Simulation summary

- CsCl-type YbIn: DFT (r2SCAN) unit cell volume (Z = 1) 53.66 Å³, volume per atom 26.83 Å³
- trigonal Ru-Cu-Al compound RuCu5Al4 (P3m1, #156): HISS unit cell volume (10 atoms) 136.4 Å³
- cubic calcium nickel manganese oxide (CaNi3Mn4O12) (Im-3, #204): PBE+U unit cell volume 392.8 Å³, number of atoms in the cell 40, volume per atom 9.820 Å³
- rhombohedral magnesium yttrium hafnium oxide (MgY2HfO6) (R-3, #148): DFT (LDA) volume of the unit cell (hexagonal axes) 360.5 Å³, number of formula units Z 3
- trigonal SrTiTeO6 (P312, #149): DFT (r2SCAN) volume of the unit cell (Z = 1) 125.3 Å³
- tetragonal Ru-Al-In compound Ru12Al2In (I4/m, #87): PET-OMat-S (machine-learned potential) volume of the unit cell 429.4 Å³, number of formula units Z 2
- monoclinic HfGe3O8 (P2/c, #13): DFT (r2SCAN) volume of the unit cell (24 atoms) 249.6 Å³
- tetragonal V-Pd-Zn compound V3PdZn8 (P4/mmm, #123): DFT (PBE) (remark: not the ground state; doubtful) conventional cell volume 171.3 Å³, number of formula units Z 1
- tetragonal Ta-Pd compound TaPd (P4/mmm, #123): DFT (r2SCAN) unit cell volume (2 atoms) 32.09 Å³
- monoclinic Ru-Ag-Cu compound Ru3AgCu4 (Cm, #8): DFT (r2SCAN) volume of the unit cell 211.2 Å³, number of atoms in the cell 16
- MnHPO4 (Cc): r2SCAN+U volume of the unit cell (Z = 4) 303.2 Å³
- tetragonal Zr-Mo-Bi compound Zr10MoBi5 (I422, #97): DFT (r2SCAN) volume of the conventional unit cell 738.9 Å³, number of formula units Z 2
- Ba2LuZrO6 (C2/m): DFT (PBEsol) cell volume (Z = 2) 300.8 Å³
- tetragonal Al4NAs2Sb (I-4, #82): vdW-DF3-opt2 cell volume V (Z = 2) 327.0 Å³, volume per atom 20.44 Å³
- triclinic thallium indium telluride (Tl4InTe3) (P1, #1): DFT (PBEsol) volume of the conventional unit cell (Z = 2) 485.3 Å³, volume per atom 30.33 Å³
- CoMnAs2 (Pmn21): SevenNet-0 (machine-learned potential) unit cell volume 110.2 Å³, number of atoms in the cell 8
- Cu2InGaTe4 (I-4): MACE-MPA-0 (machine-learned potential) unit-cell volume 477.1 Å³, number of atoms in the cell 16
- tetragonal Sc-Zr-Cr compound ScZrCr4 (I-4m2, #119): DFT (r2SCAN) unit cell volume 206.2 Å³, number of formula units Z 2
- rhombohedral Si51Se (R3, #146): DFT (r2SCAN) conventional cell volume (hexagonal axes, 156 atoms) 3159 Å³
- OsO2 (P42/mnm): DFT (PBE) volume of the conventional unit cell (Z = 2) 65.80 Å³
- trigonal Pb5CdS5Se (P3m1, #156): DFT (PBEsol) conventional cell volume 300.7 Å³, number of formula units Z 1, volume per atom 25.06 Å³
- L21 TaNi2Al: BLYP unit-cell volume (Z = 4) 222.5 Å³
- La2TaVO8 (I-4m2): DFT (r2SCAN) unit cell volume (Z = 2) 381.3 Å³, volume per atom 15.89 Å³
- cubic magnesium zinc telluride (MgZn3Te4) (P-43m, #215): PET-MAD-S 1.6+D3(BJ) (machine-learned potential) unit cell volume 233.3 Å³, number of formula units Z 1